According to r2SCAN, Al$_4$Ag$_2$Ba$_3$ (space group C2/m, monoclinic) has a real part of the dielectric function at 633 nm of 0.86 and an absorptive part ε$_2$ of the complex permittivity for 633 nm light of 15.

At the DD-r2SCANH level, SnHfO$_4$ (space group Cmmm, orthorhombic) ((001) biaxial strain, ε$_∥$ = -4.5%, ε$_⊥$ = 0) shows a theoretical direct band gap of 5.846 eV.

According to r2SCAN, IrGaSn (space group I4/mmm) has a N(E$_F$) with SOC of 0.34 per eV per atom.

At the r2SCAN level, InRuLa$_2$ (space group Cmcm, orthorhombic) shows a resistivity × MFP, worst axis of 40.0 ×10⁻¹⁶ Ω m².

According to r2SCAN+rVV10, C$_{13}$H$_{14}$MnNO$_3$ (space group C2, monoclinic) has a stiffness matrix element C$_{11}$ of 20.0 GPa, a stiffness matrix element C$_{12}$ of 9.4 GPa, a stiffness matrix element C$_{13}$ of 9.1 GPa, a stiffness matrix element C$_{22}$ of 22.8 GPa, a stiffness matrix element C$_{23}$ of 7.8 GPa and a stiffness matrix element C$_{33}$ of 22.9 GPa.

At the GFN1-xTB (tight binding) level, SiSn (space group P-4m2) shows a volume of 27.0 Å^3/atom.

According to HISS, ZnMgCa$_2$Cs$_4$As$_4$ (space group I$\bar{4}$2m, tetragonal) has a volume of 33.1 Å^3/atom.

According to r2SCAN with HSE06 band edges, a missing Si atom (VSi) in Ag$_{10}$Si$_3$S$_{11}$ (space group P$\bar{1}$, triclinic) (2i site at (0.19, 0.18, 0.06)) has an E(+2/0) - E$_{VBM}$ of 0.45 eV and an E$_{CBM}$ - E(+2/0) of 1.56 eV.

At the PBEsol level, FeAu (space group P4/mmm) shows a formation energy per atom of 0.17 eV per atom.

At the r2SCAN level, Y3Mg3AgAl2 (space group P-62m) shows a NN Mg–Ag separation of 2.85 Å, a NN Mg–Al separation of 2.88 Å and a NN Y–Ag separation of 3.12 Å.

According to WC, PtCr$_2$WC (space group P4/mmm, tetragonal) has a total magnetic moment per atom of 0.00 μ_B/atom.

According to r2SCAN+U, Fe$_3$P$_2$O$_{11}$H$_3$ (space group Pbcn, orthorhombic) has a ⟨q$_{Bader}$⟩(Fe) of 2.02 e, a ⟨q$_{Bader}$⟩(H) of 0.63 e, a ⟨q$_{Bader}$⟩(P) of 3.88 e and a ⟨q$_{Bader}$⟩(O) of -1.43 e.

At the r2SCAN level, Tl$_3$Pd$_2$ (space group P$\bar{3}$m1, trigonal) ((10$\bar{1}$0) biaxial strain, ε$_∥$ = -2.4%, ε$_⊥$ = 0) shows a lowest zone-centre optic mode frequency (negative when imaginary) of 60.76 1/cm.

At the r2SCAN level, AgRhSc$_2$ (space group P4/mmm, tetragonal) shows a Sc 3d PDOS per atom integrated over occupied states of 1.8, a scandium 3d band centre (filled states only, Fermi level at zero) of -2.27 eV, a Rh 4d PDOS per atom integrated over occupied states of 8.4, a rhodium 4d band centre (filled states only, Fermi level at zero) of -3.01 eV, an Ag 4d PDOS per atom integrated over occupied states of 9.7 and a silver 4d band centre (filled states only, Fermi level at zero) of -5.41 eV.

According to r2SCAN+rVV10, a ZnSnSb$_2$(110) [I$\bar{4}$2d]/As$_2$Se$_3$(010) [P2$_1$/c] stack has an interfacial work of separation of 0.38 J/m2, a shortest film–substrate distance of 2.82 Å and an interface dipole Δ of -0.01 eV.

According to r2SCAN+U, Hf$_2$MnSr$_3$O$_9$ (space group P$\bar{3}$m1, trigonal) has a splitting between the top valence band and the next same-spin band of 0.00 eV.